Zr₂FeCo (space group No. 123) | r2SCAN meta-GGA | net moment: 0.34 μB/atom
CuRuO₄ (space group No. 30) | r2SCAN+U | net moment: 0.00 μB/atom
Ti₅TaCo₆(010) surface (space group No. 65), 12.5 Å film | r2SCAN meta-GGA (remark: doubtful) | net moment: 0.32 μB/atom
Li2PbMgO4 (space group Pmn21) | r2SCAN meta-GGA | net moment: 0.00 μB/atom